Task: estimate the r2SCAN, harmonic result for ZrTaSi (I4/mmm).
Answer: upper bound over lower bound of the lowest forbidden phonon frequency range (DFT-r2SCAN, 1 if there is none) 1.32, r2SCAN ZPE 39.6 meV per atom and S_vib(298 K, r2SCAN) 84.3 J/(mol K)

Task: estimate the r2SCAN, harmonic result for tetragonal NaCuGe (I4/mmm, tetragonal).
Answer: upper bound over lower bound of the lowest forbidden phonon frequency range (DFT-r2SCAN, 1 if there is none) 1, r2SCAN ZPE 26.9 meV per atom and S_vib(298 K, r2SCAN) 111.3 J/(mol K)

Task: estimate the r2SCAN+rVV10, harmonic result for tetragonal Mg2Ag3 (I4/mmm, tetragonal).
Answer: upper bound over lower bound of the lowest forbidden phonon frequency range (DFT-r2SCAN, 1 if there is none) 1.54, r2SCAN ZPE 26.9 meV per atom and S_vib(298 K, r2SCAN) 192.5 J/(mol K)

Q: What does r2SCAN, harmonic give for Ag2Ga2TeS3 (C2)?
A: The upper bound over lower bound of the lowest forbidden phonon frequency range (DFT-r2SCAN, 1 if there is none) is 1.06, the r2SCAN ZPE is 31.7 meV per atom and the S_vib(298 K, r2SCAN) is 299.2 J/(mol K).

Task: estimate the r2SCAN, harmonic result for MnPd2 (Pnma).
Answer: upper bound over lower bound of the lowest forbidden phonon frequency range (DFT-r2SCAN, 1 if there is none) 1, r2SCAN ZPE 27.9 meV per atom and S_vib(298 K, r2SCAN) 105.0 J/(mol K)

Task: estimate the r2SCAN+rVV10, harmonic result for rhombohedral Sr2SeS (R-3m, rhombohedral).
Answer: upper bound over lower bound of the lowest forbidden phonon frequency range (DFT-r2SCAN, 1 if there is none) 1, r2SCAN ZPE 26.2 meV per atom and S_vib(298 K, r2SCAN) 147.2 J/(mol K)

Task: estimate the r2SCAN+rVV10, harmonic result for tetragonal CdGa2SnP4 (I-4, tetragonal).
Answer: upper bound over lower bound of the lowest forbidden phonon frequency range (DFT-r2SCAN, 1 if there is none) 1.39, r2SCAN ZPE 42.1 meV per atom and S_vib(298 K, r2SCAN) 232.0 J/(mol K)

Task: estimate the r2SCAN, harmonic result for orthorhombic Sr3LaTi4N8 (Cmm2, orthorhombic).
Answer: upper bound over lower bound of the lowest forbidden phonon frequency range (DFT-r2SCAN, 1 if there is none) 1, r2SCAN ZPE 61.8 meV per atom and S_vib(298 K, r2SCAN) 341 J/(mol K)

Q: What does r2SCAN, harmonic give for trigonal Sc2C (P-3m1, trigonal)?
A: The upper bound over lower bound of the lowest forbidden phonon frequency range (DFT-r2SCAN, 1 if there is none) is 1.16, the r2SCAN ZPE is 55.9 meV per atom and the S_vib(298 K, r2SCAN) is 61.8 J/(mol K).

Q: What does r2SCAN, harmonic give for RhTc2O6 (P-31m)?
A: The upper bound over lower bound of the lowest forbidden phonon frequency range (DFT-r2SCAN, 1 if there is none) is 1.12, the r2SCAN ZPE is 78.2 meV per atom and the S_vib(298 K, r2SCAN) is 138.6 J/(mol K).

Task: estimate the r2SCAN, harmonic result for orthorhombic ZrVMo (Imma, orthorhombic).
Answer: upper bound over lower bound of the lowest forbidden phonon frequency range (DFT-r2SCAN, 1 if there is none) 1, r2SCAN ZPE 33.4 meV per atom and S_vib(298 K, r2SCAN) 92.4 J/(mol K)

Q: What does r2SCAN+rVV10, harmonic give for Hf4Be2GeSiTe2 (Pmm2) (element: Ge)?
A: The upper bound over lower bound of the lowest forbidden phonon frequency range (DFT-r2SCAN, 1 if there is none) is 1.12, the r2SCAN ZPE is 45.2 meV per atom, the S_vib(298 K, r2SCAN) is 288 J/(mol K), the Ge phonon band center from r2SCAN is 219 cm⁻¹, the r²SCAN average force constant of germanium is 240 N/m and the RMS displacement of Ge along one axis at 0 K (r2SCAN) is 0.035 Å.